Calculated properties

Formula	Space group	Theory	Lowest Γ-point phonon frequency excluding acoustic modes (imaginary reported as negative) [cm-1]
ScTaO4	C2/c	DFT-r2SCAN	105.7
MgSiO3	Pmma	rev-vdW-DF2	-111.9